DFT results

Within r2SCAN+U, Ba3Co3(TeO6)(PO4)2 [P321] (at 300 K) is found to have a size of cubic forces relative to harmonic forces in per cent for classical thermal motion of 14, a percentage contribution of four-phonon processes to the scattering of heat-carrying phonons of 16 and a tunnelling contribution as a percentage of thermal conductivity of 24.
Within r2SCAN+rVV10, AuIn₅Se₈ [C2, No. 5] is found to have an E_above_hull of 25 meV atom⁻¹, a crystal binding energy relative to isolated atoms of 3.34 eV/atom, a ρ of 5.92 g cm⁻³ and a formation energy with SOC of -0.581 eV/atom.
Fr₂PtF₆ [P3̄m1, No. 164] was studied in r2SCAN + spin-orbit coupling, where its spin-orbit split-off energy equals 0.70 eV, its VB spin splitting equals 0.00 meV, its linear-in-k valence-band spin-splitting parameter equals 0.00 eV Å, its conduction band spin-splitting energy equals 0.00 meV and its conduction-band spin-splitting coefficient α equals 0.00 eV Å.
Li₂AgCu₂ [I4/mmm, No. 139] was studied in vdW-DF-cx, where its mean density of states in a window of roughly ±0.4 eV centred on EF equals 0.288 states/eV per atom.
Sc₃InS₆ [R3, No. 146] was studied in r²SCAN, where its effective LO phonon energy ħω_LO equals 44 meV.
Within r²SCAN, NaSr₂MnH₆ [Fm3̄m, No. 225] is found to have a CBM effective mass of 1.90 m_e.
CsLiFe₂Br₈ [C2/m, No. 12] was studied in r2SCAN+U+rVV10 shifted to the HSE06 gap, where its threshold energy for direct absorption of 1 per micrometer equals 2.95 eV, its calculated energy difference ΔE (absorption onset minus band gap) equals 0.09 eV, its threshold energy for direct absorption of 10 per micrometer equals 3.20 eV, its α_dir(589 nm) equals 0.00 per μm and its maximum theoretical PV efficiency for a 0.5-micrometer-thick absorber (direct absorption only) equals 5.0 %.
Within r2SCAN+rVV10, the BePo(110) surface [F4̄3m, No. 216] is found to have a surface energy σ of 0.48 J m⁻².
Within r²SCAN, VMo₂Rh₉ [P4/mmm, No. 123] is found to have a reflectance at 450 nm of 74 %, a reflectance at 550 nm of 75 %, a reflectance at 633 nm of 72 % and a reflectance at 650 nm of 71 %.
The (10-11) surface of In3GaO6 [R-3] (ending in half a plane of Ga over O, from the bulk band edges) was studied in r²SCAN, where its surface electron affinity (EA) equals 5.02 eV.
Within r2SCAN+rVV10, VSn2PtS8 [P-3m1] is found to have a net magnetic moment μ of 0.08 μ_B/atom.
GeSi7 [Cm] was studied in r²SCAN, where its a equals 12.81 angstrom, its unit cell dimension b equals 3.866 angstrom, its cell length c equals 6.691 angstrom, its ρ equals 2.739 g cm⁻³, its mean distance to the closest neighbouring atom equals 2.357 angstrom and its β angle of the conventional unit cell equals 100.0 degrees.
Nb on Ti's site in geikielite (MgTiO3) [R-3] was studied in r2SCAN with HSE06 band edges, where its luminescence band width at 300 K for capture of a hole by the defect with charge 0 equals 0.66 eV.
Within LAK, LaRuSn [P4/nmm] is found to have a mean density of states in a window of roughly ±0.2 eV centred on EF of 0.904 states/eV per atom.
Within r²SCAN, La₃RuPb [Pm3̄m, No. 221] is found to have a ρ of 7.428 g cm⁻³, a mean distance to the closest neighbouring atom of 2.952 angstrom, an a of 5.452 angstrom and an average nearest-neighbor distance at the 12-coordinate Pb site of 3.855 angstrom.
Within r²SCAN, VFe₃Al₂ [Cmmm, No. 65] is found to have a formation enthalpy of -0.20 eV/atom.